DFT results

Calculations on CGaMn₃ (Pm3̄m, No. 221) with r2SCAN+SOC yield a mL(C) with spins along the c direction of -0.002 Bohr magnetons and a mL(C) with spins along the a direction of 0.000 Bohr magnetons.
With r2SCAN+SOC, we obtain for Cu₄NiPd₃ (Immm, No. 71) a mL(Ni) with spins along the c direction of 0.061 Bohr magnetons and a mL(Ni) with spins along the a direction of 0.061 Bohr magnetons.
Calculations on Hf₂Ni₉V (P4/mmm, No. 123) with r2SCAN+SOC yield a mL(V) with spins along the c direction of -0.015 Bohr magnetons.
Calculations on Fe₂VZn (P4/mmm, No. 123) with r2SCAN+SOC yield a mL(V) with spins along the c direction of -0.017 Bohr magnetons and a mL(V) with spins along the a direction of -0.024 Bohr magnetons.
Calculations on TaFe2Ni (P4/mmm) with r2SCAN+SOC yield a mL(Ta) with spins along the a direction of -0.035 Bohr magnetons, a mL(Fe) with spins along the a direction of 0.044 Bohr magnetons and a mL(Ni) with spins along the a direction of 0.005 Bohr magnetons.
With r2SCAN+SOC, we obtain for Zr2VAg (P4/mmm) a mL(V) with spins along the c direction of -0.044 Bohr magnetons and a mL(V) with spins along the a direction of -0.036 Bohr magnetons.
With r2SCAN+SOC, we obtain for AuGaCr4S8 (F-43m) a mL(Cr) with spins along the a direction of -0.020 Bohr magnetons.
Calculations on CrF₆HgMo (P3̄1c, No. 163) with r2SCAN+SOC yield a mL(Cr) with spins along the c direction of -0.027 Bohr magnetons, a mL(Mo) with spins along the c direction of -0.079 Bohr magnetons, an orbital moment μL of Cr with magnetisation parallel to [1 1̄ 0] of -0.025 Bohr magnetons and an orbital moment μL of Mo with magnetisation parallel to [1 1̄ 0] of -0.066 Bohr magnetons.